hexagonal Mg-Ga-Sn compound Mg5Ga5Sn (space group P-6m2, no. 187) / DFT-r2SCAN / average atomic basin volume of magnesium from Bader analysis: 8.5 Å3 / average atomic basin volume of gallium from Bader analysis: 25.9 Å3 / average atomic basin volume of tin from Bader analysis: 50.7 Å3
tetragonal barium lead oxide BaPb3O4 (space group I4mm, no. 107), +1.5% axial strain in the [100] direction / DFT-PBEsol / static dielectric constant: 18.9
tetragonal barium telluride BaTe3(201) surface (space group P-42_1m, no. 113), terminated by half a plane of Ba over 3 Te, from the bulk band edges / DFT-HSE06 / surface electron affinity (EA): 3.39 eV
orthorhombic TlLaGeSe4 (space group Pbca, no. 61), point defect Mg(La) / r²SCAN+rVV10 with HSE06 band edges / (0/+1) defect level above the top of the valence band: 0.22 eV / (0/+1) defect level below the bottom of the conduction band: 1.77 eV / (-1/0) defect level above the top of the valence band: 0.33 eV / (-1/0) defect level below the bottom of the conduction band: 1.66 eV
cubic nickel iron chromium sulfide NiFeCr4S8 (space group F-43m, no. 216) / DFT-HSE06 / theoretical direct gap Eg^dir: 0.88 eV
tetragonal V-Ni-Rh-Zn compound VNiRhZn (space group P4mm, no. 99) / r²SCAN+SOC / magnetic polarization J (spin only): 0.47 T
melt-quenched amorphous Si–B–P–O (24.4 at.% Si, 8.3 at.% B, 1.7 at.% P and 65.6 at.% O) / r²SCAN+rVV10 (remark: a learned potential made the glass; the cells have voids) / ε∞: 2.12 / static dielectric constant ε0: 3.70
monoclinic barium lead vanadium oxide BaPb2V6O18 (space group C2, no. 5), +3% [001]/[010] shear strain / DFT (LDA) / theoretical Eg: 2.66 eV
ScPd2Si (space group Pnma) / DFT-r2SCAN / average atomic basin volume of scandium from Bader analysis: 11.0 Å3 / average atomic basin volume of palladium from Bader analysis: 19.7 Å3 / average atomic basin volume of silicon from Bader analysis: 13.6 Å3
melt-quenched amorphous In–Si–O (35.3 at.% In, 3.9 at.% Si and 60.8 at.% O) / r²SCAN+rVV10 (remark: a learned potential made the glass; this method failed its lab check; its conductivities tend to be low) / Allen-Feldman thermal conductivity at 600 K: 0.830 W m-1 K-1
W(100) (Pm-3n)/HfO2(100) (Pca2_1) interface / r²SCAN+rVV10 / shortest distance across the interface: 2.00 Å / interface dipole potential: 1.06 eV
tetragonal silver gold fluoride AgAuF4 (space group I4/mcm, no. 140), mobile holes (h⁺) / r²SCAN+SOC (remark: The undoped crystal's own electrons and holes change the coefficient by 10 μV/K or more up to 10¹⁹ per cm³ at 900 K, and the second set's often at heavier doping and lower temperature too. Those values hang on the gap, and on giving electrons and holes the same relaxation time. r2SCAN usually makes a gap too narrow. HSE06 gives these bands a gap of 2.66 eV; The holes are so heavy that they may hop rather than move in bands, which the calculation assumes) / 600 K Seebeck coefficient when doped to 1e+18 carriers per cubic centimeter: 826 μV/K / 600 K Seebeck coefficient when doped to 1e+19 carriers per cubic centimeter: 628 μV/K / 600 K Seebeck coefficient when doped to 1e+20 carriers per cubic centimeter: 430 μV/K / 600 K Seebeck coefficient when doped to 1e+21 carriers per cubic centimeter: 233 μV/K
rhombohedral scandium tantalum oxide Sc6TaO12 (space group R-3, no. 148) / TM / average DOS within approximately ±0.4 eV of the Fermi level: 0.585 states/eV per atom
monoclinic Co3Cr(PO4)4 (space group Pm, no. 6) / r²SCAN+U / valence band edge splitting ΔEv between spin channels: 0.64 eV / CBM offset between the two spin channels: 0.06 eV
monoclinic C16H13NO5S2Se (space group P2_1, no. 4) / r²SCAN+rVV10 shifted to the HSE06 gap / long-wavelength index of refraction: 1.88 / high-frequency dielectric constant: 3.52 / refractive index at a wavelength of 589 nm: 1.94 / zero-frequency electronic birefringence Δn(0): 0.178 / optical birefringence at 589 nm: 0.212 / Abbe number Vd: 17
monoclinic barium palladium platinum iodide Ba4PdPtI2 (space group P2/m, no. 10) / r²SCAN+rVV10 / theoretical Eg: 0.00 eV
monoclinic nickel gold indium oxide NiAu2InO6 (space group C2/c, no. 15) / r²SCAN+U / AFM ordering temperature (TN): 16 K / mean-field transition temperature TMF: 25 K / asymptotic Curie temperature: -0.056 K / spin-wave bandwidth: 20 meV / spin-wave velocity vsw (maximum): 5.9 km/s / minimum spin-wave velocity: 2.5 km/s
WSTe/phosphorene bilayer / r²SCAN+rVV10 with HSE06 band edges (remark: this method failed a lab check: barrier for holes) / ΔEv (phosphorene relative to WSTe): -0.689 eV
amorphous Y2O3, interstitial C, mean over sites / DFT-r2SCAN (remark: the same calculation in HSE06 failed its lab check; a learned potential made the glass) / (-1/+2) defect level above the top of the valence band: 2.76 eV / (-2/+2) defect level above the top of the valence band: 2.79 eV
hexagonal strontium nickel gold phosphide Sr2NiAuP2 (space group P-6m2, no. 187) / DFT-r2SCAN / Sr-4d N(EF) per eV per Sr atom: 0.11 / Ni-3d N(EF) per eV per Ni atom: 0.78 / Au-5d N(EF) per eV per Au atom: 0.069 / P-3p N(EF) per eV per P atom: 0.25
triclinic C10H19NO6 (space group P1, no. 1) / r²SCAN+rVV10 / theoretical Eg: 5.55 eV
cubic rhodium silver germanide Rh2AgGe (space group Fm-3m, no. 225) / SCAN+rVV10 / average DOS within approximately ±0.4 eV of the Fermi level: 0.485 states/eV per atom
rhombohedral cesium calcium tantalum chloride Cs2CaTa6Cl18 (space group R-3, no. 148) / DFT-r2SCAN / incompressibility: 23 GPa
tetragonal Fe-Ir-Pt compound Fe3IrPt2 (space group P4/mmm, no. 123) / DFT-r2SCAN / electronic density of states at the Fermi level N(EF): 0.52 per eV per atom